First-principles data

Compound & Theory & Remark & Result \\
\hline
orthorhombic SrBi2Ta2O9(100)/cubic AlP(100) interface & r²SCAN+rVV10 with HSE06 band edges & - & valence offset (film less substrate) -1.97 eV; conduction offset (film less substrate) -0.50 eV \\
monoclinic HfSe3(001)/tetragonal InGaP2(001) [zincblende (100)] interface & r²SCAN+rVV10 with HSE06 band edges & - & valence offset (film less substrate) -0.737 eV; conduction offset (film less substrate) -1.69 eV \\
I-4 InPS4(100) on P42/mnm TiO2(100) & r²SCAN+rVV10 with HSE06 band edges & - & valence offset (film less substrate) 0.98 eV; conduction offset (film less substrate) 1.08 eV \\
trigonal SiO2(01-11)/trigonal GeO2(10-11) interface & r²SCAN+rVV10 with HSE06 band edges & - & valence offset (film less substrate) 0.129 eV; conduction offset (film less substrate) 2.56 eV \\
α-Li2O(111)/monoclinic NiPS3(001) interface & r²SCAN+rVV10 with HSE06 band edges & - & valence offset (film less substrate) 1.00 eV; conduction offset (film less substrate) 4.67 eV \\
tetragonal MgF2(100)/tetragonal ScPO4(110) interface, coincidence cell 2 & r²SCAN+rVV10 with HSE06 band edges & - & valence offset (film less substrate) -1.73 eV; conduction offset (film less substrate) 1.19 eV \\
cubic AlAs(110)/tetragonal AlGaAs2(100) [zincblende (110)] interface & r²SCAN+rVV10 with HSE06 band edges & not checked against measurements & valence offset (film less substrate) -0.31 eV; conduction offset (film less substrate) -0.08 eV \\
trigonal Se(10-10)/tetragonal BiOF(001) interface & r²SCAN+rVV10 with HSE06 band edges & - & valence offset (film less substrate) 1.84 eV \\
tetragonal MgAs4(100)/cubic CdTe(110) interface & r²SCAN+rVV10 with HSE06 band edges & - & valence offset (film less substrate) 0.168 eV; conduction offset (film less substrate) 0.279 eV \\
cubic CsBr(100)/hexagonal InGaO3(11-20) interface & r²SCAN+rVV10 with HSE06 band edges & - & valence offset (film less substrate) -0.596 eV; conduction offset (film less substrate) 1.67 eV \\
half-Heusler LiAlGe(110)/SiC(110) (F-43m) interface & r²SCAN+rVV10 with HSE06 band edges & - & valence offset (film less substrate) 1.98 eV; conduction offset (film less substrate) 0.0819 eV \\
tetragonal ZnF2(101)/tetragonal MnF2(101) interface & r²SCAN+rVV10 with HSE06 band edges & - & valence offset (film less substrate) -2.29 eV; conduction offset (film less substrate) -0.956 eV \\
tetragonal Ga2AsP(100) [zincblende (110)]/tetragonal InGaP2(100) [zincblende (110)] interface & DFT-HSE06 & not checked against measurements & valence offset (film less substrate) 0.15 eV; conduction offset (film less substrate) 0.12 eV \\
hexagonal AlN(10-10)/tetragonal TeO2(100) interface, coincidence cell 2 & r²SCAN+rVV10 with HSE06 band edges & - & valence offset (film less substrate) 0.164 eV; conduction offset (film less substrate) 1.68 eV \\
6H SiC(10-10)/orthorhombic AlGaN2(010) [wurtzite (10-10)] interface & r²SCAN+rVV10 with HSE06 band edges & - & valence offset (film less substrate) 1.23 eV; conduction offset (film less substrate) -0.242 eV \\
tetragonal ZnSiAs2(100)/tetragonal AlGaAs2(001) [zincblende (100)] interface, coincidence cell 4 & r²SCAN+rVV10 with HSE06 band edges & not checked against measurements & valence offset (film less substrate) 0.16 eV; conduction offset (film less substrate) 0.10 eV \\